{"compound": "BaAg2Se2", "space_group": "P-3m1", "method": "DFT-HSE06", "computed band gap [eV]": 1.6}
{"compound": "Ba₇Au₄P", "space_group": "Cm", "method": "DFT-r2SCAN", "computed band gap [eV]": 0.0}
{"compound": "ordered MgSe₀.₅Te₀.₅", "space_group": "Cm", "system": "Cm configuration", "method": "DFT-r2SCAN", "computed band gap [eV]": 2.6}
{"compound": "InAl₂PSb₂", "space_group": "Imm2", "method": "DSH", "computed band gap [eV]": 1.6}
{"compound": "NaBa₂O₆I", "space_group": "Fm-3m", "method": "DFT-PBEsol", "remark": "doubtful", "computed band gap [eV]": 1.9}
{"compound": "Sc6SnGe2S3", "space_group": "C2/m", "method": "DFT-HSE06", "computed band gap [eV]": 0.0}
{"compound": "Bi₂Se₃", "space_group": "P2₁/m", "method": "HISS", "computed band gap [eV]": 1.6, "experimental value": "Bi2Se3 (tetradymite, R-3m): band gap 0.27 eV (298 K)"}
{"compound": "beta-RbMnCl₃·2H₂O", "method": "DFT-HSE06", "computed band gap [eV]": 5.3}
{"compound": "PdSbO₄", "space_group": "Cmmm", "method": "DFT-HSE06", "computed band gap [eV]": 0.0}
{"compound": "Ga₄Al₃SbAs₆", "space_group": "R3m", "system": "[11-20], [0001] shear strain component = +2.25%", "method": "DFT-PBEsol", "computed band gap [eV]": 0.0}
{"compound": "ZrIr", "space_group": "P4/mmm", "method": "DFT (LDA)", "computed band gap [eV]": 0.0}
{"compound": "SrO₂", "space_group": "P3₁21", "method": "DFT-HSE06", "computed band gap [eV]": 5.4}